Simulation summary

When DyInCu3Au (space group R3m) is calculated with LDA+U (remark: another spin order may be lower), the magnetic moment is 5.02 μB/formula unit.